1. C16H13FN2O2 (P-1): r2SCAN+rVV10 volume 10 A^3/atom
2. C18H13Br3N2O (P-1): HSE calculated direct gap Eg^dir 3.35 eV, calculated Eg (with SOC) 3.29 eV
3. La2MnGaO6 (P21/c): r2SCAN+U conduction-band density-of-states effective mass 1.7 m_0, effective density of states at the conduction band edge at 300 K 5.6e+19 cm^-3, energy difference from the first conduction band to the next with the same spin 0.00 eV, ΔE from CBM to opposite-spin CBM 1.78 eV, hole effective mass mh* 1.3 m_0, hole density-of-states effective mass 1.0 m_0
4. NaNbO2F2(001) slab (P21/c), terminated by O over NaF: r²SCAN calculated surface band gap 3.90 eV
5. Y3Al2 (P42/mnm): r²SCAN orientation-averaged linear CTE (1000 K) 12.1 10⁻⁶/K, orientation-averaged linear CTE (1300 K) 12.3 10⁻⁶/K
6. Ca2Ru2Zn (Immm): r²SCAN formation enthalpy -0.1 eV atom⁻¹
7. CaMg5Bi4 (P-3m1): HSE calculated direct gap Eg^dir 0.68 eV, calculated Eg (with SOC) 0.00 eV
8. Pd6AuZn (C2/m): r²SCAN N(EF) with SOC 0.93 per eV per atom
9. TlIn5S6 (P21/m): r2SCAN+rVV10 shear modulus G 20 GPa, tensile modulus 52 GPa
10. LiYBr4 (P2/m): r2SCAN+rVV10 hole density-of-states effective mass 3.6 m_0, effective density of states at the valence band edge at 300 K 1.7e+20 cm^-3, energy offset between the first and second valence bands 0.17 eV
11. BaMg3Pd2 (Cmcm): r²SCAN minimum Mg–Pd interatomic distance 2.66 angstrom, minimum Ba–Mg interatomic distance 3.47 angstrom
12. InGaZnO4 (P2/m), Si_Ga-V_Zn associate, alloy with ordered site occupancy: HSE total magnetisation (charge state -1) 0 μB
13. C18H14F6N2 (P21/c): r2SCAN+rVV10 Vzz(N) -8.65 ×10²¹ V/m², electric field gradient asymmetry η at the nitrogen nucleus 0.12, absolute value of the nuclear quadrupole coupling constant of nitrogen 4.28 MHz, position of the highest-frequency peak in the nitrogen NQR spectrum 3.34 MHz
14. Mn2CoPt8 (C2/m): r²SCAN partial DOS of Mn 3d states at EF per eV and Mn atom 0.22, partial DOS of Co 3d states at EF per eV and Co atom 0.69, partial DOS of Pt 5d states at EF per eV and Pt atom 0.74
15. Sn6TeSe2S3 (C2/m): r2SCAN+rVV10 density of states at the Fermi energy 0.032 per eV per atom
16. ScCr4Al8 (I4/mmm): r²SCAN shear modulus G 84.1 GPa, tensile modulus 196 GPa, Poisson's ratio σ 0.17, ρ_calc 3.80 g cm⁻³, inverse volume compressibility 97.7 GPa, A^U 0.08
17. BaMgAu2In2 (P-3m1): HSE (remark: without LO-TO splitting) top zone-centre optical mode 184 1/cm
18. Pt2SeS3 (C2/m), holes in the valence band: r2SCAN + spin-orbit coupling (remark: The undoped crystal's own electrons and holes change the coefficient by 10 μV/K or more up to 10¹⁹ per cm³ at 900 K, and the second set's often at heavier doping and lower temperature too. Those values, of which some even have their sign reversed, hang on the gap, and on giving electrons and holes the same relaxation time. r2SCAN usually makes a gap too narrow. HSE06 gives these bands a gap of 1.45 eV) S at carrier concentration 1e+18 cm⁻³ and T = 900 K -68 μV K⁻¹, S at carrier concentration 1e+19 cm⁻³ and T = 900 K 534 μV K⁻¹, S at carrier concentration 1e+20 cm⁻³ and T = 900 K 388 μV K⁻¹, S at carrier concentration 1e+21 cm⁻³ and T = 900 K 192 μV K⁻¹
19. In6TeO12 (R-3), Mg_In, in the growth environment that most promotes this defect: r2SCAN with HSE06 band edges defect formation energy with EF halfway between the VBM and CBM 1.66 eV
20. MgGaAlTe2Se2 (P1): r2SCAN+rVV10 and r2SCAN (remark: signs depend on the cell's orientation) piezoelectric coefficient d11 -0.8 pC/N, piezoelectric coefficient d12 1.0 pC/N, piezoelectric coefficient d13 -0.7 pC/N, piezoelectric coefficient d14 3.6 pC/N, piezoelectric coefficient d15 0.6 pC/N, piezoelectric coefficient d16 -0.6 pC/N
21. InGaSeS2 (Cmc21): r2SCAN+rVV10 minimum Ga–S interatomic distance 2.23 angstrom, minimum Ga–Se interatomic distance 2.42 angstrom, minimum In–S interatomic distance 2.56 angstrom
22. La3PbC (Pm-3m): r2SCAN+rVV10 shear modulus G 44 GPa, tensile modulus 107 GPa
23. BN(0001) [P63/mmc]/BaCu2O2(101) [I41/amd] heterojunction: r2SCAN+rVV10 with HSE06 band edges valence-band offset (BN minus BaCu2O2) -3.07 eV, conduction-band offset (BN minus BaCu2O2) -0.14 eV
24. amorphous Zn0.45In0.39W0.16Ox: r2SCAN+rVV10 (remark: a learned potential made the glass) phonon heat capacity Cv(100 K) in the harmonic approximation 0.183 J/(g K), phonon heat capacity Cv(150 K) in the harmonic approximation 0.258 J/(g K), phonon heat capacity Cv(200 K) in the harmonic approximation 0.314 J/(g K), phonon heat capacity Cv(250 K) in the harmonic approximation 0.354 J/(g K), phonon heat capacity Cv(300 K) in the harmonic approximation 0.384 J/(g K), phonon heat capacity Cv(400 K) in the harmonic approximation 0.422 J/(g K)